First-principles data

Formula & Symmetry & Method & Result \\
\hline
GdMg3 & Fm-3m & r2SCAN & average Bader charge of Gd 0.46 e; average Bader charge of Mg -0.15 e \\
Hf4C3N & Pm-3m & r2SCAN & average Bader charge of Hf 2.08 e; average Bader charge of C -2.13 e; average Bader charge of N -1.93 e \\
Ca$_{2}$MnCu$_{3}$Ge$_{4}$ & P$\bar{4}$m2, no. 115 & r2SCAN & average Bader charge of Ca 1.41 e; average Bader charge of Mn 0.53 e; average Bader charge of Cu -0.30 e; average Bader charge of Ge -0.61 e \\
Zr$_{5}$FePt$_{2}$ & Pbam, no. 55 & r2SCAN & average Bader charge of Zr 1.39 e; average Bader charge of Fe -2.12 e; average Bader charge of Pt -2.40 e \\
BaRh$_{5}$As$_{3}$ & Cmcm, no. 63 & r2SCAN & average Bader charge of Ba 1.32 e; average Bader charge of Rh -0.21 e; average Bader charge of As -0.09 e \\
C$_{8}$H$_{8}$Br$_{2}$F$_{2}$ & P2$_{1}$/c, no. 14 & r2SCAN+rVV10 & average Bader charge of C 0.13 e; average Bader charge of H 0.06 e; average Bader charge of Br -0.08 e; average Bader charge of F -0.68 e \\
Co$_{6}$BP & C2, no. 5 & r2SCAN & average Bader charge of Co 0.17 e; average Bader charge of B -0.43 e; average Bader charge of P -0.60 e \\
BaNiNp2S4 & Cmcm & r2SCAN & average Bader charge of Ba 1.44 e; average Bader charge of Ni 0.22 e; average Bader charge of Np 1.77 e; average Bader charge of S -1.30 e \\
SrScO(AsO$_{4}$) & C2/c, no. 15 & r2SCAN & average Bader charge of Sr 1.66 e; average Bader charge of Sc 2.13 e; average Bader charge of As 2.82 e; average Bader charge of O -1.32 e \\
Ba$_{4}$Pd$_{2}$Ag$_{5}$ & P2/m, no. 10 & r2SCAN & average Bader charge of Ba 1.24 e; average Bader charge of Pd -0.89 e; average Bader charge of Ag -0.64 e \\
MnZrO$_{3}$ & R$\bar{3}$, no. 148 & r2SCAN+U & average Bader charge of Mn 1.56 e; average Bader charge of Zr 2.61 e; average Bader charge of O -1.39 e \\
Na$_{14}$Fe$_{2}$O$_{9}$ & P$\bar{1}$, no. 2 & r2SCAN+U & average Bader charge of Na 0.83 e; average Bader charge of Fe 1.22 e; average Bader charge of O -1.56 e \\
Cu$_{3}$TeS$_{3}$Cl & R3m, no. 160 & r2SCAN & average Bader charge of Cu 0.57 e; average Bader charge of Te 1.10 e; average Bader charge of S -0.71 e; average Bader charge of Cl -0.67 e \\
CrFeNi$_{2}$ & P4/mmm, no. 123 & r2SCAN & average Bader charge of Cr 0.58 e; average Bader charge of Fe 0.31 e; average Bader charge of Ni -0.45 e \\
Ca$_{4}$CuIn$_{3}$ & P4/mmm, no. 123 & r2SCAN & average Bader charge of Ca 1.30 e; average Bader charge of Cu -1.36 e; average Bader charge of In -1.28 e \\
Ni$_{3}$Cu$_{2}$Al$_{2}$ & C2/m, no. 12 & r2SCAN & average Bader charge of Ni -0.82 e; average Bader charge of Cu -0.58 e; average Bader charge of Al 1.81 e \\
skutterudite iridium triarsenide & - & r2SCAN & average Bader charge of Ir -0.26 e; average Bader charge of As 0.09 e \\
HfCo2P2 & I4/mmm & r2SCAN & average Bader charge of Hf 1.81 e; average Bader charge of Co -0.07 e; average Bader charge of P -0.84 e \\
Mg3Ga3Al & C2/m & r2SCAN & average Bader charge of Mg 1.53 e; average Bader charge of Ga -1.85 e; average Bader charge of Al 0.96 e \\
Y$_{3}$In$_{3}$TiSe$_{8}$ & R$\bar{3}$m, no. 166 & r2SCAN+rVV10 & average Bader charge of Y 1.92 e; average Bader charge of In 0.70 e; average Bader charge of Ti 1.74 e; average Bader charge of Se -1.20 e \\
Fr2KZnF6 & Fm-3m & r2SCAN & average Bader charge of Fr 0.94 e; average Bader charge of K 0.89 e; average Bader charge of Zn 1.70 e; average Bader charge of F -0.74 e \\
HfZrTiIr & Imm2, no. 44 & r2SCAN & average Bader charge of Hf 0.98 e; average Bader charge of Zr 0.79 e; average Bader charge of Ti 0.73 e; average Bader charge of Ir -2.49 e \\
V$_{6}$CrAl & Pm$\bar{3}$, no. 200 & r2SCAN & average Bader charge of V 0.21 e; average Bader charge of Cr -0.77 e; average Bader charge of Al -0.48 e \\
molybdenum pentafluoride & C2/c, no. 15 & r2SCAN+U+rVV10 & average Bader charge of Mo 2.99 e; average Bader charge of F -0.60 e \\
LiCuRuF$_{6}$ & Pc, no. 7 & r2SCAN & average Bader charge of Li 0.92 e; average Bader charge of Cu 1.34 e; average Bader charge of Ru 1.89 e; average Bader charge of F -0.69 e \\
BaMg2Zr2O7 & I4/mmm & r2SCAN & average Bader charge of Ba 1.58 e; average Bader charge of Mg 1.75 e; average Bader charge of Zr 2.64 e; average Bader charge of O -1.48 e \\
C$_{9}$H$_{7}$FeO$_{4}$ & P$\bar{1}$, no. 2 & r2SCAN+rVV10 & average Bader charge of Fe 0.85 e; average Bader charge of H 0.10 e; average Bader charge of C 0.36 e; average Bader charge of O -1.20 e \\
PtCu$_{4}$Ga & P$\bar{3}$m1, no. 164 & r2SCAN & average Bader charge of Pt -0.86 e; average Bader charge of Cu 0.10 e; average Bader charge of Ga 0.47 e \\
Ga5Sn & Cmmm & r2SCAN & average Bader charge of Ga -0.01 e; average Bader charge of Sn 0.03 e \\
Ni$_{9}$GaAl$_{2}$ & P4/mmm, no. 123 & r2SCAN & average Bader charge of Ni -0.51 e; average Bader charge of Ga 0.46 e; average Bader charge of Al 2.05 e \\